* Ti$_3$Si in P4$_2$/n, #86, wavelength: 633, thickness: 10: PBEsol, from the optical spectrum Drude plasma frequency 1.48 eV
* MnSn$_2$I$_6$ in P-31m, #162: r²SCAN+U+rVV10 E$_{hull}$ 10 meV per atom, calculated density 5.01 g/cc, DFT+SOC formation energy -0.602 eV/atom
* OsPS in P2$_1$/c, #14: r2SCAN Froehlich coupling parameter of the electron polaron 0.334, electron polaron binding energy 16 meV, polaronic electron mass 1.1 m0, effective LO phonon energy ħω_LO 48 meV
* Mg2Ir3Sn2 in R-3m: r2SCAN DOS at E$_F$ 0.49 per eV per atom
* RbNaMgO$_2$ in C2/c, #15, -1.5% biaxial strain in the (001) plane: B3LYP calculated energy band gap 4.61 eV
* FeAs$_2$ (001)/CdTe (110) heterojunction: r²SCAN+rVV10 with HSE06 band edges valence-band edge of FeAs$_2$ above that of CdTe 0.38 eV, conduction-band edge of FeAs$_2$ above that of CdTe 0.41 eV
* Cs$_2$WO$_4$ in C2/m, #12: HSE06 calculated energy band gap 6.31 eV
* La2MgIr4Sn3 in P-4m2: r2SCAN number of electrons in occupied 5s states per Sn atom 1.4, occupied Sn 5s band centre relative to E$_F$ -8.24 eV, number of electrons in occupied 5p states per Sn atom 2.8, occupied Sn 5p band centre relative to E$_F$ -3.54 eV
* oxyapatite (Ca$_{10}$O(PO$_4$)$_6$): HSE06 electronic contribution to the dielectric constant 2.70, optical index n 1.64, optical birefringence 0.002, electronic zero-frequency reflectivity R(0) 0.059, electronic polarizability α$_e$ 45.9 Å³ per formula unit; vs experiment: Ca10O(PO4)6 (voelckerite (apatite group)): refractive index = 1.633 (at 589 nm)
* LiInW$_2$O$_8$ in C2/c, #15: r2SCAN bulk modulus B$_0$ 101 GPa
* chalcopyrite CuGaSe$_2$, Cu vacancy defect, in the growth that favours it most: r²SCAN with HSE06 band edges defect formation energy E^f for a mid-gap Fermi level -0.30 eV
* TiAl (101)/SrMg$_2$Sb$_2$ (0001) interface, fit 2: r²SCAN+rVV10 minimum distance across the interface d$_{min}$ 2.74 angstrom, dipole-induced potential shift at the interface 1.26 eV
* Pb$_2$Se$_{11}$(001) in P2$_1$, #4: r²SCAN+rVV10 surface formation energy 0.18 J/m2
* HfAuAl in P-6m2, neutral Au-on-Hf antisite, 36-atom cell, from the pure elements: HSE06 (remark: doubtful: it includes the strain energy of another functional's geometry) formation energy E$_f$ 1.48 eV
* BaCaCuIn in R3m: r²SCAN+rVV10 formation energy -0.21 eV/atom
* NiRhSi$_4$ in P4/mmm, #123: r2SCAN (remark: doubtful) mean density of states in a window of roughly ±0.4 eV centred on E$_F$ 0.227 states/eV per atom